| crystal | space group | functional | result |
|---|---|---|---|
| Pb5ZrV4O15 (lead zirconium vanadium oxide) | Pmm2, #25 | PBE+U | conventional cell volume 368.0 Å³; number of formula units Z 1 |
| SrMg2Sb2 (strontium magnesium antimonide) | P-3m1, #164 | DFT (PBEsol) | volume of the unit cell (5 atoms) 148.5 Å³; volume per atom 29.70 Å³ |